Mg3BeS4 (I-42m, No. 121) / DD-r2SCANH / calculated band gap: 5.45 eV
CuAg (P-6m2, No. 187), with the lattice vectors of PdAg / MS2 / calculated band gap: 0.00 eV
SrBeSbH (P3m1, No. 156) / DFT-LDA / calculated band gap: 1.45 eV
SbGa3Se4Te2 (Cm, No. 8) / HSE / calculated band gap: 1.47 eV
orthorhombic indium tungstate / r²SCAN / calculated band gap: 5.07 eV
6H-lead(II) iodide (P3m1, No. 156) / r2SCAN+rVV10 / calculated band gap: 2.59 eV; vs expt.: PbI2 (P-3m1): band gap = 2.32 eV (298 K, direct)
CsGaTe2 (C2/c) / DD-r2SCANH with spin-orbit coupling / calculated band gap: 2.48 eV
CdIn4As4Se (R3m, No. 160) / GW (G0W0 from HSE06) / calculated band gap: 0.51 eV
K2MgZrS4 (P2/m, No. 10) / PBEsol0 / calculated band gap: 2.77 eV
BaP (P-62m, No. 189) / HSE / calculated band gap: 1.28 eV
MgCu5Al7 (Imm2, No. 44) / r²SCAN / calculated band gap: 0.00 eV
Al2SnO(BO3)2 (R32) / HSE / calculated band gap: 5.06 eV
K2HgI3Br (Ama2, No. 40) / r2SCAN+rVV10 / calculated band gap: 2.86 eV
Ba2Zn3 (Immm, No. 71), with the lattice vectors of Ca2Zn3 / HSE / calculated band gap: 0.00 eV
BaSrCrO4 (P2_1/m, No. 11) / HSE / calculated band gap: 3.53 eV
TiTaNb2 (Pmmm, No. 47), with the lattice vectors of TiTaW2 / GGA-PBEsol / calculated band gap: 0.00 eV
TeAsCl (P3m1, No. 156) / PBEsol+D3(BJ) / calculated band gap: 0.95 eV
TlPaI6 (C2/m, No. 12) / HSE / calculated band gap: 2.38 eV
NaTl2NbSe4 (I-42m) / HSE / calculated band gap: 2.44 eV
C2H8ClNOGe (P-1), at 4.5 GPa / DD-r2SCANH / calculated band gap: 7.21 eV
LaHf2CuP4 (Cmcm, No. 63) / HSE / calculated band gap: 0.00 eV
Pb0.933Ru0.067Te (Fm-3m), random alloy / HSE / calculated band gap: 0.74 eV
Zr3GeMo8O32 (C2, No. 5), nonmagnetic calculation / r2SCANh / calculated band gap: 3.87 eV
lead metatantalate (P4/mmm, No. 123), +2.25% [001] uniaxial strain, lateral dimensions fixed / HLE16 / calculated band gap: 1.89 eV
RbCrSe2 (R-3m, No. 166), AFM ↑↓↑↓ / HSE / calculated band gap: 1.88 eV
CsTi(C2O4)2·5H2O (P2_1/m, No. 11) / HSE / calculated band gap: 3.04 eV
Li2LaBiTe4 (P2/m, No. 10) / TPSSh / calculated band gap: 1.62 eV
Ag3Al (P-6m2, No. 187) / r2SCAN-L / calculated band gap: 0.00 eV
TiHTeI (R3m, No. 160) / HSE / calculated band gap: 1.49 eV
TiGeO4 (I-4m2), -1% biaxial strain in the (001) plane / GLLB-SC / calculated band gap: 4.59 eV
SnNb6S8 (P-3, No. 147) / HSE / calculated band gap: 0.00 eV
Ca3Ni7SiGe (R-3m, No. 166), 0% unlike-species pairs, R-3m ordering / HSE / calculated band gap: 0.00 eV